Calculated properties

Crystal & Space group & System & Theory & Ru isomer shift δ (vs. Ru metal) [mm/s] & Ru Mössbauer quadrupole coupling constant e²qQ [mm/s] & Electric field gradient Vzz at Ru [×10²¹ V/m²] & Ru quadrupolar asymmetry parameter ηQ \\
\hline
Sc4Ni2RuIn & R-3m, no. 166 & 99Ru Mössbauer spectrum & r2SCAN meta-GGA & 0.11 & 0.34 & 4.40 & 0.00 \\
CoRuIr & Cmcm, no. 63 & 99Ru Mössbauer spectrum & r2SCAN meta-GGA & -0.07 & 0.09 & 1.22 & 0.63 \\
La2RuAuC & P4/mmm, no. 123 & 99Ru Mössbauer spectrum & r2SCAN meta-GGA & 0.03 & -2.36 & -30.5 & 0.00 \\
LaRuAl5 & P4/mmm, no. 123 & 99Ru Mössbauer spectrum & r2SCAN meta-GGA & -0.18 & -0.16 & -2.09 & 0.00 \\
RuRh & P-6m2, no. 187 & 99Ru Mössbauer spectrum & r2SCAN meta-GGA & -0.03 & 0.19 & 2.47 & 0.00 \\
RuIrGaAl & Pmmm, no. 47 & 99Ru Mössbauer spectrum & r2SCAN meta-GGA & -0.55 & -0.34 & -4.36 & 0.29 \\
Ru2MoAl & P4/mmm, no. 123 & 99Ru Mössbauer spectrum & r2SCAN meta-GGA & -0.16 & 0.21 & 2.73 & 0.00 \\
ScRuIrGa & Pmmm, no. 47 & 99Ru Mössbauer spectrum & r2SCAN meta-GGA & -0.47 & 0.27 & 3.54 & 0.86 \\
YRuSi3 & I4mm, no. 107 & 99Ru Mössbauer spectrum & r2SCAN meta-GGA & -0.11 & -0.20 & -2.63 & 0.00 \\
Rb2RuCl4F2 & C2/m, no. 12 & 99Ru Mössbauer spectrum & r2SCAN+rVV10 & -0.30 & 1.27 & 16.5 & 0.06 \\
TiMnRuRh & F-43m, no. 216 & 99Ru Mössbauer spectrum & r2SCAN meta-GGA & -0.15 & 0.10 & 1.33 & 0.00 \\
Sr6Cr2RuO12 & P-1 & 99Ru Mössbauer spectrum & r2SCAN meta-GGA & 0.02 & -0.12 & -1.51 & 0.39 \\